First-principles data

diamond cubic Si in Fd$\bar{3}$m, B$_{Si}$–Si$_{i}$ pair by HSE06 → net spin moment (charge +1) 0 μB, net spin moment (charge -1) 0 μB
TiW2O7 in Pnna by r2SCAN+U+rVV10 → density 7.84 g/cm³, energy above competing phases 58 meV/atom
tetragonal Zn$_{2}$InSb$_{2}$ in I4/mmm, (110)-plane biaxial strain: -1.2% by HSE06 → density of states within about 0.2 eV of the Fermi level 0.294 states/eV per atom, energy relative to the unstrained cell 1.373 meV/atom, mean in-plane stress, positive in tension -0.655 GPa
orthorhombic TaTiN$_{2}$ in Cmc2$_{1}$, with the lattice vectors of TaWN$_{2}$ by HSEsol → density of states within about 0.2 eV of the Fermi level 0.474 states/eV per atom
lacroixite (NaAl(PO$_{4}$)F), electrons in the conduction band by HSE06 + spin-orbit coupling → highest power factor over relaxation time (300 K) 2.9 ×10¹⁰ W/(m K² s), highest power factor over relaxation time (600 K) 8.0 ×10¹⁰ W/(m K² s), highest power factor over relaxation time (900 K) 15 ×10¹⁰ W/(m K² s)
orthorhombic BaGa$_{2}$O$_{3}$S in Imm2 by r2SCAN (remark: without LO-TO splitting) → top optical phonon 776 cm-1
Sr2(AsO4)Br in Pbcm by HSE06 → computed least direct gap 5.17 eV, computed band gap with spin-orbit coupling 5.14 eV
trigonal Mg$_{2}$ZrRh$_{3}$ in P$\bar{3}$m1 by r2SCAN → volume 15.7 Å³/atom
orthorhombic Au$_{2}$O$_{3}$ in Fdd2 by r2SCAN shifted to the HSE06 gap → refractive index at long wavelengths 2.65, electronic permittivity 7.01, refractive index at 589 nm 2.85, birefringence at long wavelengths 0.408, birefringence at 589 nm 0.488, onset of direct absorption at 1 per μm 2.84 eV
monoclinic Rb$_{2}$LaNpTe$_{4}$ in P2/m by r2SCAN+rVV10 → volume 39.6 Å³/atom
tetragonal CoSO$_{4}$ in I$\bar{4}$ by r2SCAN+U → mean Bader charge (Co) 1.48 e, mean Bader charge (S) 4.10 e, mean Bader charge (O) -1.39 e
(0001) rhombohedral TlScTe$_{2}$ surface in R$\bar{3}$m by r2SCAN → surface energy 0.20 J/m2